DFT results

Crystal & Symmetry & Theory & Remark & Result \\
\hline
Ac2LaNa3Te6 & C2/m, no. 12 & r²SCAN+D3(BJ) & - & unit-cell volume (24 atoms) 851.5 Å³ \\
C20H8S2 & P21/c, no. 14 & PET-OMAD-S+D3(BJ) (machine-learned potential) & - & unit-cell volume 600.2 Å³; number of atoms in the cell 60; volume per atom 10.00 Å³ \\
GaAg3Mg4 & P4/mmm, no. 123 & DFT-HSE06 & - & unit-cell volume 148.7 Å³; number of formula units Z 1 \\
BeLiB3N4 & C2, no. 5 & r²SCANh & - & unit-cell volume 175.1 Å³; number of atoms in the cell 18 \\
MoPt4Se10 & C2/m & rev-vdW-DF2 & - & unit-cell volume (Z = 2) 630.2 Å³ \\
low cristobalite (SiO2) & - & DFT (LDA) & - & unit-cell volume (12 atoms) 168.4 Å³ \\
PbCu8Ca4GeAs6 & I-42m, no. 121 & HSE03 & - & unit-cell volume 740.9 Å³; number of formula units Z 2 \\
TiMoCo6 & P-6m2 & MACE-MPA-0 (machine-learned potential) & - & unit-cell volume (Z = 1) 93.15 Å³; volume per atom 11.64 Å³ \\
PbSrCl6 & R-3m, no. 166 & HSE06+D3 & - & unit-cell volume (hexagonal axes, 24 atoms) 843.5 Å³; volume per atom 35.15 Å³ \\
TlCsFBr & P4mm, no. 99 & DFT-PBE & - & unit-cell volume (Z = 1) 151.6 Å³; volume per atom 37.89 Å³ \\
LiScAuAl & F-43m & rev-vdW-DF2 & - & unit-cell volume (Z = 4) 262.2 Å³ \\
IrV3 & Fm-3m, no. 225 & MACE-MPA-0 (machine-learned potential) & - & unit-cell volume 217.1 Å³; number of atoms in the cell 16; volume per atom 13.57 Å³ \\
Nb3Se5Cl7 & P21/m & revPBE & it relaxed far from the starting structure & unit-cell volume (Z = 2) 1358 Å³ \\
rutile NbO2 & - & CHGNet 0.3.0 (machine-learned potential) & - & unit-cell volume (Z = 2) 73.48 Å³ \\
Al2MgSe4 & I-42m, no. 121 & r²SCAN+D4 & - & unit-cell volume 347.5 Å³; number of atoms in the cell 14 \\
CdGePSb & R3m & rev-vdW-DF2 & - & unit-cell volume (hexagonal axes, 12 atoms) 342.5 Å³ \\